DFT results

| Crystal | Symmetry | Functional | Remark | Result |
|---|---|---|---|---|
| O9 P2 U2 | Cmce | r2SCAN+U | - | total magnetic moment 0.00 μB per formula unit |
| VSnS4 | Cmmm | r²SCAN | another spin order may be lower | total spin moment per formula unit 1.07 μB |
| Ag4 S5 Te1 | P-1 | r2SCAN+rVV10 | - | magnetic moment per formula unit 0.00 μB |
| As1 Fe1 N1 Y1 | Cmcm | r²SCAN | - | net moment 0.00 μB/formula unit |
| Bi2 Eu4 O1 | I4/mmm | PBEsol | - | total magnetic moment 27.98 μB/formula unit |
| cubic perovskite KMnF3 | Pm-3m | PBEsol | - | total spin moment per formula unit 0.00 μB |
| Co1 Fe1 | Amm2 | HSE06 | doubtful: it relaxed to a cell whose proportions differ from the given one's by over 8% | total spin moment 5.08 μB/formula unit |
| B2 MgRh | - | r2SCAN+rVV10 | - | magnetic moment 0.00 μB/formula unit |
| Ba1 Mn2 O5 Sm1 | P4/nmm | HSE06 | 4f moments left out | total magnetic moment per formula unit 0.00 μB |
| Ir5 Ni1 Ti4 | P4/mmm | PBE | doubtful | net magnetic moment 0.15 μB per formula unit |
| Al1 B1 Hf1 O5 | C2/c | r²SCAN | - | net moment per formula unit 0.00 μB |
| Cs1 F6 Pa1 | R-3 | r²SCAN | - | net magnetic moment 0.00 μB per formula unit |
| Zr9Pd8N6 | R32 | r²SCAN | the magnetic order is undecided | net magnetic moment 0.00 μB/formula unit |
| O5 U2 | P6_3/mmc | r²SCAN | - | magnetic moment 0.00 μB per formula unit |
| FePdF5 | P-1 | r²SCAN | - | total spin moment 3.00 μB per formula unit |
| Ag1 Ba8 Pt3 | R-3m | rev-vdW-DF2 | - | total spin moment per formula unit 0.00 μB |
| KGdBr4 | P2/m | r2SCAN+rVV10 | - | magnetic moment 0.00 μB/formula unit |
| Ta1 Te6 Zr1 | P-1 | r2SCAN+rVV10 | - | total spin moment 0.00 μB per formula unit |
| Cd1 F4 V1 | Cmmm | r2SCAN+U | the magnetic order is undecided | net magnetic moment 3.0 μB per formula unit |
| Bi1 Cr1 Ni6 | P4/mmm | PBEsol+SOC | another spin order may be lower | magnetic moment 2.45 μB per formula unit |
| Fe1 O3 Rb3 | C2/m | r2SCAN+rVV10 | - | magnetic moment per formula unit 0.00 μB |
| Pd3 Pt2 | I4/mmm | PBEsol | - | total magnetization per formula unit 0.00 Bohr magnetons |
| Al15 Co7 Ti8 | Imm2 | PBE | - | total magnetic moment 0.00 μB per formula unit |
| Mn2 N1 | Pnnm | optB86b-vdW+SOC | another spin order may be lower | total spin moment 4.12 μB/formula unit |